Computed values

Formula & Symmetry & Functional & Result \\
\hline
Ca$_{2}$LaMg$_{2}$Ge$_{2}$O$_{8}$(AsO$_{4}$) & I4$_{1}$/acd, no. 142 & PBE0 & cell volume V (160 atoms) 1954 Å³; volume per atom 12.21 Å³ \\
In2Al2SSe3 & Cm & PET-OMat-S+D3(BJ) (machine-learned potential) & cell volume V 415.0 Å³; number of atoms in the cell 16; volume per atom 25.94 Å³ \\